DFT results

r2SCAN run on Ta36SnSi17C18 (space group P-6m2) finished: cell volume V (Z = 1) = 995.0 Å³
SevenNet-0 (machine-learned potential) run on LiCoGa2 (space group Fm-3m) finished: volume of the conventional unit cell (16 atoms) = 203.8 Å³, volume per atom = 12.73 Å³
vdW-DF3-opt1 run on TaV2Ge6 (space group C222) finished: unit cell volume (18 atoms) = 268.9 Å³
r2SCAN run on NbBi (space group P4/nmm) finished: cell volume = 100.4 Å³, number of formula units Z = 2, volume per atom = 25.10 Å³
HSE06+D3 run on LiZnAs (lithium zinc arsenide) (space group Pnma) finished: unit-cell volume = 191.3 Å³, number of atoms in the cell = 12
r2SCAN run on NiPt2 (space group P6_3/mmc) finished: unit-cell volume (6 atoms) = 84.96 Å³, volume per atom = 14.16 Å³
PBE run on Rb4Fe4O7Cl2 (space group P-3) finished: cell volume (17 atoms) = 379.1 Å³
revPBE+D3(BJ) run on K5NaSe3 (space group P-62m) finished: volume of the conventional unit cell (Z = 1) = 310.9 Å³
PBEsol run on Mo2B3 (space group Imm2) finished: unit cell volume (Z = 2) = 95.48 Å³
SevenNet-l3i5 (machine-learned potential) run on VFeCoIn (space group F-43m) (remark: not the ground state) finished: unit cell volume = 216.9 Å³, number of formula units Z = 4, volume per atom = 13.56 Å³
PBEsol run on Mg4CdTe5 (space group R3m) finished: volume of the unit cell (hexagonal axes, 30 atoms) = 1007 Å³
r2SCAN run on NaYO2 (sodium yttrium oxide) (space group C2/c) finished: unit cell volume = 434.9 Å³, number of atoms in the cell = 32
r2SCAN run on CaYCu2Ga4 (space group Amm2) finished: volume of the unit cell (Z = 2) = 283.5 Å³
r2SCAN run on Ag8Ru8O27 (space group P1) finished: cell volume V = 505.2 Å³, number of formula units Z = 1
HSE06 run on ZrNi2As2 (space group P-3m1) finished: volume of the unit cell = 79.48 Å³, number of atoms in the cell = 5
HSE12s run on Hf5Mn4Co (space group P4/mmm) (remark: doubtful: it relaxed to a cell whose proportions differ from the given one's by over 8%) finished: cell volume = 181.4 Å³, number of atoms in the cell = 10
PBEsol run on ZnCd5Se3Te3 (space group Pm) finished: volume of the unit cell (Z = 1) = 360.9 Å³, volume per atom = 30.08 Å³
r²SCAN+U run on hausmannite (manganomanganic oxide) finished: unit cell volume (Z = 4) = 316.7 Å³
HSE12+SOC run on MoNb3C2N2 (space group P3m1) finished: conventional cell volume = 85.28 Å³, number of formula units Z = 1, volume per atom = 10.66 Å³
r2SCAN run on Mg5CdS6 (space group C2/m) finished: unit cell volume = 434.8 Å³, number of atoms in the cell = 24, volume per atom = 18.11 Å³
MACE-MPA-0 (machine-learned potential) run on GaAlWO6 (space group P-31c) finished: unit cell volume (18 atoms) = 187.1 Å³
HSE06 run on Cs2La2SSe3 (space group P3m1) finished: conventional cell volume = 282.1 Å³, number of formula units Z = 1
r²SCAN+U run on Na2Ni2FeO6 (space group C2/m) finished: cell volume V (Z = 2) = 237.4 Å³
SOGGA11 run on BaAgGa6 (space group P4/mmm) finished: cell volume V (Z = 1) = 178.3 Å³